At the r²SCAN level, Na2AgPdCl6 in P1 shows a dNN(Pd–Cl) of 2.37 angstrom, a dNN(Ag–Cl) of 2.53 angstrom and a dNN(Na–Cl) of 2.73 angstrom.
According to r²SCAN, La8AgSn2 in C2/m has an atomic volume of 33.4 Å^3/atom.
According to r2SCAN+rVV10 shifted to the HSE06 gap, KAcSiS4 in P2_1/m has a lowest photon energy with direct absorption coefficient α_dir ≥ 1 μm⁻¹ of 4.22 eV, a calculated energy difference ΔE (absorption onset minus band gap) of 0.37 eV, a lowest photon energy with direct absorption coefficient α_dir ≥ 10 μm⁻¹ of 4.92 eV, an α_direct at λ = 589 nm of 0.00 per μm and an ideal PCE at 0.5 μm absorber thickness (direct transitions only) of 0.1 %.
According to r²SCAN, Hf2N in P-3m1 has an imaginary dielectric function ε2 (interband only) at 0.5 eV of 11, an imaginary dielectric function ε2 (interband only) at 0.75 eV of 17, an imaginary dielectric function ε2 (interband only) at 1 eV of 21, an imaginary dielectric function ε2 (interband only) at 1.25 eV of 19, an imaginary dielectric function ε2 (interband only) at 1.5 eV of 13 and an imaginary dielectric function ε2 (interband only) at 2 eV of 13.
At the PET-MAD-S 1.6 (machine-learned potential) level, Sn5C3Ge2 in P3m1 shows an atomic volume of 20.5 Å^3/atom.
At the r2SCAN+rVV10 level, the 121Sb Mössbauer effect in Y2SnSb in Cmcm shows a Sb IS vs. InSb of 1.48 mm/s, a quadrupolar coupling constant at the Sb nucleus of 1.79 mm/s, an EFG Vzz (Sb) of -4.08 ×10²¹ V/m² and an EFG asymmetry parameter η at the Sb site of 0.01.
According to r²SCAN, Mn2AlSi in Pmmm has a 44 component of the elastic stiffness tensor in Voigt notation of 101 GPa, a 55 component of the elastic stiffness tensor in Voigt notation of 54.8 GPa and a 66 component of the elastic stiffness tensor in Voigt notation of 102 GPa.
According to GGA-PBEsol, Pb2TeSe in P4/mmm (remark: doubtful) has a mean magnitude of the group velocity on the Fermi surface of 4.268 10⁵ m/s.